First-principles data

When HoS (space group Fm-3m) is calculated with r2SCAN meta-GGA, the Allen-Dynes logarithmic average frequency ω$_{ln}$ calculated with the r2SCAN functional is 11.5 meV, the intrinsic London penetration depth calculated with r²SCAN is 36 nm, the r2SCAN superconducting coherence length in the clean limit is 211 nm, the superconducting gap variation over the Fermi surface (r2SCAN) is 59 % and the λ⟨ω²⟩ (r2SCAN) is 197 meV².

We ran r2SCAN meta-GGA on AlNb$_2$C MAX phase (space group P6$_3$/mmc) and found that its Allen-Dynes logarithmic average frequency ω$_{ln}$ calculated with the r2SCAN functional is 26.8 meV, its intrinsic London penetration depth calculated with r²SCAN is 48 nm, its r2SCAN superconducting coherence length in the clean limit is 4295 nm and its λ⟨ω²⟩ (r2SCAN) is 500 meV².

We ran r2SCAN meta-GGA on W$_5$Ta$_7$ (space group P4/mmm) and found that its Allen-Dynes logarithmic average frequency ω$_{ln}$ calculated with the r2SCAN functional is 13.7 meV, its intrinsic London penetration depth calculated with r²SCAN is 36 nm, its r2SCAN superconducting coherence length in the clean limit is 313 nm, its superconducting gap variation over the Fermi surface (r2SCAN) is 56 % and its λ⟨ω²⟩ (r2SCAN) is 150 meV².